First-principles data

We ran r2SCAN+rVV10 with HSE06 band edges on P4/nmm Ba2OTe(001) on Fm-3m SrO(100) and found that its valence offset (film less substrate) is 0.995 eV and its conduction offset (film less substrate) is -1.36 eV.
We ran r2SCAN+rVV10 with HSE06 band edges on P21/m ZrSe3(001) on Fd-3m La2Zr2O7(110) and found that its valence offset (film less substrate) is 0.72 eV and its conduction offset (film less substrate) is -3.88 eV.
We ran r2SCAN+rVV10 with HSE06 band edges on SrS2(001) with a BiOBr(001) overlayer and found that its valence offset (film less substrate) is -2.37 eV.
When CsH(100) with a BaSe3(001) overlayer is calculated with r2SCAN+rVV10 with HSE06 band edges, the valence offset (film less substrate) is -0.76 eV and the conduction offset (film less substrate) is -2.12 eV.
When BeO2H2(001) with a FeF2(001) overlayer is calculated with r2SCAN+rVV10 with HSE06 band edges, the valence offset (film less substrate) is 2.36 eV and the conduction offset (film less substrate) is -1.54 eV.
When P63/mmc BN(0001) on R-3m CuAlO2(01-12) is calculated with r2SCAN+rVV10 with HSE06 band edges, the valence offset (film less substrate) is -1.13 eV and the conduction offset (film less substrate) is 0.89 eV.
We ran r2SCAN+rVV10 with HSE06 band edges on WS2(0001) with a K2HgO2(001) overlayer and found that its valence offset (film less substrate) is 0.519 eV and its conduction offset (film less substrate) is 2.30 eV.
When SrCl2(111) with a BaHfN2(001) overlayer is calculated with r2SCAN+rVV10 with HSE06 band edges, the valence offset (film less substrate) is 4.80 eV and the conduction offset (film less substrate) is 0.29 eV.
When SrMg2As2(0001) with an AlInP2(100) [zincblende (110)] overlayer is calculated with r2SCAN+rVV10 with HSE06 band edges, the valence offset (film less substrate) is -0.18 eV and the conduction offset (film less substrate) is 0.15 eV.
We ran r2SCAN+rVV10 with HSE06 band edges on NaNO3(10-14) with an AlN(10-10) overlayer and found that its valence offset (film less substrate) is 2.25 eV and its conduction offset (film less substrate) is 2.77 eV.
We ran r2SCAN+rVV10 with dielectric-dependent hybrid r2SCAN band edges on CuGaS2(110) with a CuAlS2(110) overlayer and found that its valence offset (film less substrate) is -0.40 eV.
We ran r2SCAN+rVV10 with HSE06 band edges on SiO2(100) (P4_12_12) with an AlInAs2(112) [zincblende (110)] overlayer and found that its valence offset (film less substrate) is 3.16 eV and its conduction offset (film less substrate) is -2.99 eV.
When ZnSnSb2(110) with a cubic CdSe(110) overlayer is calculated with HSE06 (remark: not checked against measurements), the valence offset (film less substrate) is -1.49 eV and the conduction offset (film less substrate) is -0.46 eV.
When WO3(001) with a Cu2WS4(001) overlayer is calculated with r2SCAN+rVV10 with HSE06 band edges, the valence offset (film less substrate) is 1.74 eV and the conduction offset (film less substrate) is 2.38 eV.
We ran r2SCAN+rVV10 with HSE06 band edges on ZrS3(001) with a SnO(001) overlayer and found that its valence offset (film less substrate) is 1.64 eV and its conduction offset (film less substrate) is -0.09 eV.
We ran r2SCAN+rVV10 with HSE06 band edges on Fm-3m LuN(100) on P42/mnm TiO2(100) and found that its valence offset (film less substrate) is 2.84 eV and its conduction offset (film less substrate) is 0.532 eV.
When SnSe(010) (Cmcm) with a ScAlN2(010) [wurtzite (10-10)] overlayer is calculated with r2SCAN+rVV10 with HSE06 band edges, the valence offset (film less substrate) is -1.68 eV and the conduction offset (film less substrate) is 2.04 eV.
We ran r2SCAN+rVV10 with HSE06 band edges on SiO2(100) (P4_32_12) with an OsSb2(010) overlayer and found that its valence offset (film less substrate) is 3.08 eV and its conduction offset (film less substrate) is -3.63 eV.
When InGa3N4(010) [wurtzite (11-20)] with a Te(10-10) overlayer is calculated with r2SCAN+rVV10 with HSE06 band edges, the valence offset (film less substrate) is 1.24 eV and the conduction offset (film less substrate) is -0.53 eV.
When BaGeF6(11-20) with a CaCl2(110) overlayer is calculated with r2SCAN+rVV10 with HSE06 band edges, the valence offset (film less substrate) is 2.58 eV and the conduction offset (film less substrate) is 1.07 eV.
We ran r2SCAN+rVV10 with HSE06 band edges on Fm-3m NaCl(100) on Fm-3m LiF(100) and found that its valence offset (film less substrate) is 2.48 eV and its conduction offset (film less substrate) is -2.69 eV.
We ran r2SCAN+rVV10 with HSE06 band edges on P21/c La2SiO5(10-1) on P63/mmc GaS(0001) and found that its valence offset (film less substrate) is -1.02 eV and its conduction offset (film less substrate) is 2.95 eV.
When NaYS2(10-11) with an YOF(0001) overlayer, lattice match 3 is calculated with r2SCAN+rVV10 with HSE06 band edges, the valence offset (film less substrate) is -2.44 eV and the conduction offset (film less substrate) is 1.04 eV.
We ran r2SCAN+rVV10 with HSE06 band edges on ZrS2(0001) with a MgCl2(0001) overlayer and found that its valence offset (film less substrate) is -2.18 eV and its conduction offset (film less substrate) is 3.15 eV.